Simulation summary

C-type gadolinium oxide
functional: PBE0
remark: other calculations of this phase find no net moment
magnetic moment per formula unit: 14.0 μB

β-magnesium hydride (space group Pa-3)
functional: r²SCAN
total spin moment: 0.00 μB per formula unit

LaF3 (space group P63/mmc)
functional: r²SCAN
magnetic moment: 0.00 μB per formula unit

InGa3N4 (space group I-42m)
functional: HSE
magnetic moment: 0.00 μB/formula unit

MoSn2Se6 (space group C2/m)
functional: rVV10
remark: another spin order may be lower
magnetic moment: 0.60 μB/formula unit

TlAlSBr2 (space group P212121)
functional: r²SCAN+rVV10
total magnetic moment per formula unit: 0.00 μB

Hf3Cu4Ga4 (space group Immm)
functional: r²SCAN
magnetic moment per formula unit: 0.00 μB

ZrV2S3Se3 (space group P3m1)
functional: r²SCAN+D3(BJ)
remark: another spin order may be lower
magnetic moment: 2.08 μB per formula unit

TiNb2C2 (space group C2/c)
functional: r²SCAN+rVV10
total magnetic moment per formula unit: 0.00 μB

iron metagermanate clinopyroxene
functional: r²SCAN+U
magnetic moment per formula unit: 0.00 μB

Na3In2CrO6 (space group C2/m)
functional: r²SCAN+U
total magnetic moment per formula unit: 0.00 μB

Sr4Nb2O9 (space group P21/c)
functional: HSEsol
total magnetic moment per formula unit: 0.00 μB

V3Se3S (space group Cm)
functional: MS-PBEl
remark: another spin order may be lower
total magnetic moment: 7.0 μB per formula unit

BaCaMgWO6 (space group P1)
functional: r²SCAN
total magnetic moment: 0.00 μB/formula unit

Ge5Te6 (space group P-31c)
functional: r²SCAN
net magnetic moment: 0.00 μB/formula unit

YFeGe (space group P4/nmm)
functional: r²SCAN
remark: the magnetic order is undecided
total magnetic moment per formula unit: 2.75 μB

YPdPb (space group P-62m)
functional: r²SCAN
magnetic moment: 0.00 μB/formula unit

terbium niobate (space group I41/amd)
functional: r²SCAN
remark: 4f moments left out
magnetic moment per formula unit: 0.00 μB

KRuO3 (space group P63/mmc)
functional: r²SCAN
total magnetic moment per formula unit: 0.00 μ_B

CrAlP2 (space group I-42d)
functional: r²SCAN
net magnetic moment: 3.0 μB per formula unit

Ba4LuMn3O12 (space group R-3m)
functional: r²SCAN+U
total spin moment: 2.0 μB per formula unit

CrRhPd6 (space group P4/mmm)
functional: optB86b-vdW
remark: not the ground state; doubtful
total magnetic moment: 1.55 μB per formula unit

CsOsF6 (space group R-3m)
functional: r²SCANh
remark: other calculations of this phase find no net moment
magnetic moment per formula unit: 3.00 μB

In2Fe2STe3 (space group P3m1)
functional: vdW-DF-cx
remark: another spin order may be lower
total magnetic moment: 4.91 μB per formula unit

Nb6FeCu (space group I4/mmm)
functional: r²SCAN
net moment per formula unit: 0.00 μB

Ba2GdBiO6 (space group Fm-3m)
functional: r²SCAN
remark: the magnetic order is undecided
magnetic moment per formula unit: 0.00 μB

InAlN2 (space group Pmc21)
functional: r²SCAN
magnetic moment per formula unit: 0.00 μB

Cu2HgSiSe3S (space group Cm)
functional: r²SCAN
total magnetic moment: 0.00 μB per formula unit

Sc2Si3O9 (space group P63/mcm)
functional: r²SCAN
total spin moment: 0.00 μB/formula unit

KC2N3 (space group Cm)
functional: r²SCAN
magnetic moment: 0.00 μB per formula unit

LaIn2Se4 (space group R-3m)
functional: rev-vdW-DF2
total magnetic moment: 0.00 μB per formula unit

RbVI3 (space group P63/mmc)
functional: r²SCAN+U
magnetic moment: 0.00 μB/formula unit